DFT results

According to r²SCAN, CuSb₃P₆O₂₄ (R3) (temperature: 600 K) has a phonon thermal conductivity along the a axis of 1.3 W/m·K, a κL,b of 1.3 W/m·K and a lattice thermal conductivity along [001] of 1.3 W/m·K.
According to r2SCAN+U+rVV10, VKRb₂I₆ (R3̄) has a shortest V–I distance of 2.79 Å, a shortest K–I distance of 3.37 Å and a shortest Rb–I distance of 3.65 Å.
According to r²SCAN, AmLi₃P₂ (P3̄m1) has a ⟨ε2^inter⟩ (800–2500 nm) of 8.1.
At the r2SCAN+rVV10 level, Ag₂CeBr₈ (C2/m) shows an average Bader charge of Ag of 0.47 e, an average Bader charge of Ce of 2.02 e and an average Bader charge of Br of -0.37 e.